Calculated properties

Q: What does DFT-HSE06 give for a manganese atom occupying a gallium site in a-InGaZnO (atomic ratio In:Ga:Zn:O = 14.3:14.3:14.3:57.1) (remark: this method failed its lab check; a learned potential made the glass)?
A: The standard deviation over sites of the +1/0 transition level above the valence band edge is 0.19 eV.

Task: estimate the DFT-HSE06 result for a lanthanum atom occupying a germanium site in a-GeO (atomic ratio Ge:O = 33.3:66.7) (remark: this method failed its lab check; a learned potential made the glass).
Answer: standard deviation over sites of the 0/-1 transition level above the valence band edge 0.26 eV

Q: What does DFT-HSE06 give for holes trapped by the film itself in amorphous La2Hf2O7 (remark: this method failed its lab check; a learned potential made the glass)?
A: The standard deviation over sites of the +2/+1 transition level above the valence band edge is 0.13 eV, the standard deviation over sites of the +1/0 transition level above the valence band edge is 0.09 eV and the standard deviation over sites of the +2/0 transition level above the valence band edge is 0.09 eV.

Q: What does DFT-HSE06 give for a copper atom occupying a silicon site in a-SiNO (atomic ratio Si:N:O = 36.4:18.2:45.5) (remark: this method failed its lab check in oxides; a learned potential made the glass; HSE06 spreads holes too much in silica)?
A: The standard deviation over sites of the -1/-2 transition level above the valence band edge is 0.56 eV.

Task: estimate the DFT-HSE06 result for a boron atom occupying an aluminum site in a-AlHfO (atomic ratio Al:Hf:O = 25:12.5:62.5) (remark: this method failed its lab check; a learned potential made the glass; the carrier often lies away from the defect).
Answer: standard deviation over sites of the +1/0 transition level above the valence band edge 0.24 eV and standard deviation over sites of the 0/-1 transition level above the valence band edge 0.17 eV

Task: estimate the DFT-HSE06 result for boron at an interstitial site in a-ZrAlO (atomic ratio Zr:Al:O = 18.2:18.2:63.6) (remark: this method failed its lab check; a learned potential made the glass).
Answer: standard deviation over sites of the +2/+1 transition level above the valence band edge 0.58 eV and standard deviation over sites of the +3/+1 transition level above the valence band edge 0.32 eV